compound; symmetry; case; method; resistivity at 300 K [μΩ cm]
tetragonal CsRuHgAs; P4/nmm; -; GGA-PBEsol; 37.9
WC-type MoP; -; -; GGA-PBEsol; 10.2
B2 MgLa; Pm-3m; -; GGA-PBEsol; 41.0
trigonal Pt2Al3; P-3m1; (0001)-plane biaxial strain: +3%, cell clamped out of plane; GGA-PBEsol; 7.7